{"formula": "2H delafossite AlCuO2", "case": "point defect C_O", "xc": "r2SCAN with HSE06 band edges", "N_unpaired (q = 0)": 2, "N_unpaired (q = -1)": 1, "N_unpaired (q = -2)": 0.00}
{"formula": "InSb-I", "case": "external pressure of 2 GPa", "xc": "GGA-PBEsol", "theoretical bandgap energy [eV]": 0.00, "measured": "InSb (ZnS type, F-43m) at ambient pressure: band gap = 0.17 eV (298 K)"}
{"formula": "Co(AsF6)2", "sg": "P-1", "xc": "r2SCAN+U+rVV10", "elastic modulus c45 [GPa]": 4.6, "elastic modulus c46 [GPa]": -0.2, "elastic modulus c56 [GPa]": -4.0}
{"formula": "AgO10V4", "sg": "P1, No. 1", "xc": "r2SCAN+U shifted to the HSE06 gap", "long-wavelength refractive index": 2.44, "clamped-ion dielectric permittivity ε(∞)": 5.93, "index of refraction n for 589 nm light": 2.96, "birefringence Δn at long wavelengths": 0.125, "birefringence Δn at 589 nm": 1.779, "threshold energy for direct absorption of 1 per micrometer [eV]": 1.58}
{"formula": "Ge3C", "sg": "C2/m", "xc": "GFN1-xTB (tight binding)", "softest optical mode frequency at q = 0 (negative if unstable) [cm⁻¹]": 46.52}
{"formula": "ErSi", "sg": "Pnma, No. 62", "xc": "r²SCAN", "mean Er Bader volume [Å3]": 17.1, "mean Si Bader volume [Å3]": 24.5}
{"formula": "C2NTi8", "sg": "C2/m, No. 12", "xc": "r²SCAN", "bulk modulus K [GPa]": 162}
{"formula": "Pr2(C2O4)(HPO3)2·4H2O", "sg": "P-1, No. 2", "xc": "r2SCAN shifted to the HSE06 gap", "index of refraction at 47° to the b-axis for a wavelength of 589 nm": 1.54, "index of refraction at 43° to the b-axis for a wavelength of 589 nm": 1.61, "refractive index at 589 nm at 39° to the c axis": 1.65}
{"formula": "CsRbTe3", "sg": "Cmc21", "case": "(110) surface, 20.5 Å film", "xc": "HSE", "VBM depth below vacuum [eV]": 4.38}
{"formula": "Nb5W2Mo5", "sg": "C2/m", "case": "neutral Mo vacancy (next to 2 Mo and 6 Nb), 36-atom cell, from the pure elements", "xc": "r2SCAN+SOC", "formation energy [eV]": 3.57}
{"formula": "B2Ni2Ta", "sg": "I4/mmm, No. 139", "xc": "r²SCAN", "shear modulus μ [GPa]": 184, "Young modulus [GPa]": 458, "Poisson's ratio (μ)": 0.24, "mass density [g/cc]": 11.1, "hydrostatic bulk modulus [GPa]": 298, "universal anisotropy index A^U": 0.18}
{"formula": "Ag3LiTe2", "sg": "P2_1/c, No. 14", "case": "(20-1) slab", "xc": "r²SCAN", "surface energy [J/m²]": 0.28}
{"formula": "NaNbSSe", "sg": "P6_3mc, No. 186", "case": "(10-13) slab", "xc": "r2SCAN+rVV10", "remark": "may be polar", "surface energy [J/m²]": 1.17}
{"formula": "Ca3Mg", "sg": "Cmcm, No. 63", "case": "+0.75% [001] uniaxial strain", "xc": "GGA-PBEsol", "cell volume per atom [A^3/atom]": 36.3}
{"formula": "CdGa2O6Sn", "sg": "C2/c, No. 15", "xc": "r²SCAN", "cell volume per atom [A^3/atom]": 13.8}
{"formula": "orthorhombic Eu2O4Si", "xc": "r²SCAN", "E_form [eV/atom]": -3.22}
{"formula": "InPt2SbZr2", "sg": "I-42d, No. 122", "case": "temp. 300 K", "xc": "r²SCAN", "size of cubic forces relative to harmonic forces in per cent for classical thermal motion": 14, "percentage contribution of four-phonon processes to the scattering of heat-carrying phonons": 5, "coherences' conductivity κC as a percentage of total lattice thermal conductivity": 3}
{"formula": "ordered Sn0.3Si0.7", "sg": "R3m, No. 160", "xc": "MS-B86bl", "theoretical bandgap energy [eV]": 0.24}
{"formula": "CdPd5", "sg": "Cmmm, No. 65", "xc": "r²SCAN", "mean Bader charge on palladium atoms [e]": -0.11, "mean Bader charge on cadmium atoms [e]": 0.56}
{"formula": "B2Cr2Si", "sg": "Cmmm, No. 65", "xc": "r²SCAN", "elastic modulus c11 [GPa]": 552, "elastic modulus c12 [GPa]": 163, "elastic modulus c13 [GPa]": 160, "elastic modulus c22 [GPa]": 610, "elastic modulus c23 [GPa]": 160, "elastic modulus c33 [GPa]": 495}
{"formula": "AgInSeTe", "sg": "Cc, No. 9", "xc": "r²SCAN", "per-axis u_rms of Te at T = 0 K [pm]": 4.4, "per-axis u_rms of Te at T = 300 K [pm]": 14.2}
{"formula": "N2Sr3", "sg": "C2/m, No. 12", "xc": "r²SCAN", "mean Bader charge on strontium atoms [e]": 1.35, "mean Bader charge on nitrogen atoms [e]": -2.02}
{"formula": "CdP2", "sg": "Pna21", "case": "S on P's site, site 4a at 0.01 0.73 0.15, in the growth that favours it most", "xc": "r2SCAN with HSE06 band edges", "formation energy at the VBM for charge state +1 [eV]": 0.41, "formation energy at the VBM for charge state 0 [eV]": 1.82, "formation energy at the VBM for charge state -1 [eV]": 3.30}
{"formula": "CoFe3Ni", "sg": "P4mm, No. 99", "case": "(110) slab, film thickness 5.2 Å", "xc": "HISS", "density of electronic states g(E) within roughly 0.2 eV on either side of the Fermi level [states/eV per atom]": 0.173, "spin polarization P close to the Fermi level [%]": 21.67, "highest spin moment of any atom [μ_B]": 3.383}
{"formula": "AgCa2LaSe4", "sg": "P2/m, No. 10", "case": "p-type transport", "xc": "r2SCAN+SOC", "remark": "The undoped crystal's own electrons and holes change the coefficient by 10 μV/K or more up to 10¹⁸ per cm³ at 900 K, and the second set's often at heavier doping and lower temperature too. Those values hang on the gap, and on giving electrons and holes the same relaxation time. r2SCAN usually makes a gap too narrow. HSE06 gives these bands a gap of 1.75 eV", "thermopower at 600 K for a doping level of 1e+18 cm⁻³ [μV K⁻¹]": 727, "thermopower at 600 K for a doping level of 1e+19 cm⁻³ [μV K⁻¹]": 529, "thermopower at 600 K for a doping level of 1e+20 cm⁻³ [μV K⁻¹]": 334, "thermopower at 600 K for a doping level of 1e+21 cm⁻³ [μV K⁻¹]": 158}
{"formula": "B18Ba2Sr", "sg": "P4/mmm, No. 123", "xc": "r²SCAN", "bulk modulus K [GPa]": 151}
{"formula": "P63mc MoN(10-10) on Fm-3m Al(100)", "xc": "r2SCAN+rVV10", "work of separation [J/m²]": 3.32, "smallest cross-interface atomic separation [Å]": 1.97}
{"formula": "Cu4MgZn8", "sg": "I4/m, No. 87", "xc": "r²SCAN", "reflectance at a wavelength of 450 nm [%]": 71, "reflectance at a wavelength of 550 nm [%]": 66, "reflectance at a wavelength of 633 nm [%]": 64, "reflectance at a wavelength of 650 nm [%]": 64}
{"formula": "Au4MgPu3", "sg": "Pmmm, No. 47", "xc": "r²SCAN", "energy above the hull (EAH) [meV/atom]": 13, "atomization energy per atom [eV/atom]": 3.75, "mass density [g/cc]": 14.4, "formation energy with SOC [eV/atom]": -0.593}
{"formula": "Li3O4Tc", "sg": "Pmmn, No. 59", "xc": "HSE", "theoretical direct gap Eg^dir [eV]": 3.10}
{"formula": "ZnMn2F6", "sg": "P42/mnm", "xc": "HSE", "largest absolute integrated magnetization in any Mn atomic sphere [μ_B]": 4.27}
{"formula": "Sr2Cu2SbP", "sg": "P-6m2", "xc": "r²SCAN", "n(P 3p) per atom summed over filled states": 4.7, "band center ε_3p − EF of occupied P states [eV]": -3.45}